Computed values

MACE-MPA-0 (machine-learned potential) predicts that InSc$_{3}$Hf$_{5}$ (Fmm2) has a ΔE$_{f}$ of -0.03 eV atom⁻¹.
r2SCAN+D3(BJ) gives ordered InBr$_{1.5}$I$_{1.5}$ (P$\bar{6}$) (at a pressure of 3 GPa) a calculated E$_{gap}$ of 1.82 eV.
r2SCAN gives AlCuHf (P$\bar{6}$2m) a principal EFG component V$_{zz}$ at the Hf site of -21.7 ×10²¹ V/m², an electric field gradient asymmetry η at the hafnium nucleus of 0.55, a Hf quadrupolar coupling magnitude of 1767 MHz, a highest pure quadrupole resonance frequency of hafnium of 367 MHz, a principal EFG component V$_{zz}$ at the Al site of -0.84 ×10²¹ V/m² and an electric field gradient asymmetry η at the aluminum nucleus of 0.17.
r2SCAN gives Cu$_{2}$IrSr (R3m) a Drude plasma frequency of 4.15 eV, a Fermi-surface rms average of v$_{F}$ of 5.64 ×10⁵ m/s, a product of resistivity and mean free path of 16.9 ×10⁻¹⁶ Ω m², a minimum plasma energy ħω_p of 2.66 eV, a largest intraband plasma frequency of 4.73 eV and a product of resistivity and electron mean free path along the most favourable axis of 12.7 ×10⁻¹⁶ Ω m².
r2SCAN predicts that Zn$_{3}$Y$_{3}$Si$_{2}$ (Cmcm) has a lightness (L*) of 75, a colour parameter a* of 0.00, a b* value of 8 and a colour coordinate C* (CIELAB) of 8.
r2SCAN gives CaLaH5 (I41md) an electronic band gap at the r2SCAN level without SOC of 1.31 eV.
r2SCAN+D4 predicts that Al$_{8}$C$_{32}$PN$_{15}$H$_{32}$Br$_{24}$ (P1) has a magnetic moment of 0.00 μ_B/atom.
r2SCAN+rVV10 with HSE06 band edges predicts that Pnma SrZrO3(001) on F-43m ZnSe(110) has a VBO (SrZrO$_{3}$ − ZnSe) of -2.38 eV and a CBO (SrZrO$_{3}$ − ZnSe) of 0.583 eV.